1. Pd$_{5}$SbAs (P4/mmm): r2SCAN shear elastic modulus 26.0 GPa, Young's modulus E 73.9 GPa, Poisson ratio 0.42, calculated density 10.5 g/cm3, bulk modulus −V(∂P/∂V) 155 GPa, universal anisotropy index (5G_V/G$_{R}$ + K$_{V}$/K$_{R}$ − 6) 3.1
2. InMg$_{2}$PN$_{4}$ (Pmn2$_{1}$): BSE on r2SCAN N K-edge linear dichroism 2.42 Mb, E$_{CBM}$ − E$_{peak}$ for the first N K-edge XANES peak (BSE) 0.3 eV
3. SrCa2Se3 (Immm): MS0 volume 28.2 Å³ per atom
4. GaRhCo$_{2}$Sc$_{4}$ (R$\bar{3}$m): r2SCAN volume 16.8 Å³ per atom
5. A-site-ordered perovskite Mn$_{4}$Cu$_{3}$PrO$_{12}$: r2SCAN+U shear elastic modulus 107 GPa, Young's modulus E 276 GPa, Poisson ratio 0.29, calculated density 6.33 g/cm3, bulk modulus −V(∂P/∂V) 214 GPa, universal anisotropy index (5G_V/G$_{R}$ + K$_{V}$/K$_{R}$ − 6) 0.02
6. WZn$_{2}$O$_{4}$ (C2/c), Zn$_{i}$, growth conditions giving the lowest defect formation energy: r2SCAN with HSE06 band edges (remark: further charges may be stable) defect formation energy at mid-gap 1.57 eV
7. BiNi$_{6}$Y$_{12}$ (Im$\bar{3}$): r2SCAN slope of ln(magnetic moment) vs. ln(volume) 7.26, bulk modulus −V(∂P/∂V) 58.2 GPa
8. hexagonal BaAl2O4 (P63), (0001) surface, ending in 4 Al over 3 O, from the bulk band edges: HSE06 surface electron affinity 1.58 eV
9. Ca$_{2}$MgS$_{3}$ (Immm): r2SCAN B$_{0}$ 66 GPa
10. Ac2WN4 (C2/m): r2SCAN density-of-states mass of conduction electrons 0.50 m₀, conduction-band effective DOS at 300 K 8.9e+18 cm⁻³, energy separation between the two lowest conduction bands 0.79 eV, hole eff. mass 1.6 m₀, hole DOS mass m$_{dh}$ 2.5 m₀, effective DOS N$_{v}$ (T = 300 K) 9.9e+19 cm⁻³
11. Na$_{2}$Rb$_{2}$SI$_{2}$ (I4/mmm): r2SCAN+rVV10 NN Na–S separation 2.63 Å, NN Rb–S separation 3.16 Å, NN Rb–I separation 3.70 Å
12. CuGe (P6$_{3}$/mmc): r2SCAN enthalpy of formation 0.12 eV per atom
13. GaAgPdMg (F$\bar{4}$3m): r2SCAN enthalpy of formation -0.41 eV per atom
14. CdSnPAs (I212121), -2% biaxial strain in the (100) plane: N12 computed minimum vertical band gap 0.158 eV
15. Nd3Si2S8Br (C2/c), (110) surface, ending in half a plane of Br over Nd: r2SCAN surface formation energy 0.46 J/m²
16. BiLa$_{2}$CaN (P4/mmm): r2SCAN+rVV10 wavelength of the reflectance dip 600 nm, minimum reflectance of the dip 12 %